First-principles data

Ti₂₇.₆W₂.₆Zr₂.₃O₆₇.₅ glass / r²SCAN+rVV10 (remark: a learned potential made the glass) / optical dielectric constant: 5.36 / static dielectric constant κ: 26.6
GeAsTeS glass (atomic ratio Ge:As:Te:S = 28:27:26:19) / r²SCAN+rVV10 (remark: a learned potential made the glass) / optical dielectric constant: 12.1 / static dielectric constant κ: 17.6
Si–Zr–O–N glass (38.2 at.% Si, 3.3 at.% Zr, 9.4 at.% O and 49.1 at.% N) / r²SCAN+rVV10 (remark: a learned potential made the glass) / optical dielectric constant: 4.12 / static dielectric constant κ: 9.03
GeSiTeSe glass (atomic ratio Ge:Si:Te:Se = 25:8:14:53) / r²SCAN+rVV10 (remark: a learned potential made the glass) / optical dielectric constant: 7.47 / static dielectric constant κ: 11.1